Calculated properties

[DFT (r2SCAN)] zinc selenate (ZnSeO₄) (Cmcm): net magnetic moment μ = 0.00 μB per atom
[DFT (r2SCAN)] LiPbOBr (P4/nmm): net magnetic moment μ = 0.00 μB per atom
[r2SCAN+rVV10] ordered Cs₀.₅Na₀.₅SbS₂ (P2/c): net magnetic moment μ = 0.00 μB per atom
[r2SCANh] NaLa₃SnS₇ (P6₃): net magnetic moment μ = 0.00 μB per atom
[r2SCAN+rVV10] LiGaGe (F4̄3m): net magnetic moment μ = 0.00 μB per atom
[DFT (r2SCAN)] chalcopyrite CdSnP2 (I-42d): net magnetic moment μ = 0.00 μB per atom
[DFT-PBE] Cs2NaCrF6 (R-3m): net magnetic moment μ = 0.30 μB per atom
[r2SCAN+rVV10] CsPd₅AlTe₂ (P4/mmm): net magnetic moment μ = 0.00 μB per atom
[r2SCAN+U+rVV10] NaMnPO₄·3H₂O (P3): net magnetic moment μ = 0.00 μB per atom
[PBE+U] Gd₂Ge₂WSiO₁₂ (C2) (remark: the magnetic order is undecided): net magnetic moment μ = 0.78 μB per atom
[DFT (r2SCAN)] Cs3PdH3 (P4/mmm): net magnetic moment μ = 0.00 μB per atom
[DFT (r2SCAN)] NaHg₂F₇ (P1) (remark: the magnetic order is undecided): net magnetic moment μ = 0.08 μB per atom
[DFT (r2SCAN)] Pb₆Sn(CO₃)₇ (R3): net magnetic moment μ = 0.00 μB per atom
[DFT (r2SCAN)] Ba₂Sc₂Cu₁₃ (P3m1): net magnetic moment μ = 0.00 μB per atom
[DFT (r2SCAN)] Ba₃ThB₂₄ (Im3̄m): net magnetic moment μ = 0.00 μB per atom
[r2SCAN+rVV10] Li₃TlTiSe₄ (P4̄3m): net magnetic moment μ = 0.00 μB per atom
[DFT (r2SCAN)] LiCo4Se4 (Pmm2): net magnetic moment μ = 0.00 μB per atom
[r2SCAN+rVV10] Bi₂MnO₃F₃ (P1̄) (remark: the magnetic order is undecided): net magnetic moment μ = 0.44 μB per atom
[DFT (r2SCAN)] Ta4CAs2N (P-3m1): net magnetic moment μ = 0.00 μB per atom
[DFT-PBE] LaAu₂Tl (Fm3̄m): net magnetic moment μ = 0.00 μB per atom
[rev-vdW-DF2] TiCl3 (R-3c): net magnetic moment μ = 0.25 μB per atom
[DFT (r2SCAN)] ScPd4AuGe (P4/mmm): net magnetic moment μ = 0.00 μB per atom
[DFT (r2SCAN)] FeCrS2 (P-3m1): net magnetic moment μ = 0.00 μB per atom
[DFT (r2SCAN)] Li₂MnSi (P4/nmm): net magnetic moment μ = 0.00 μB per atom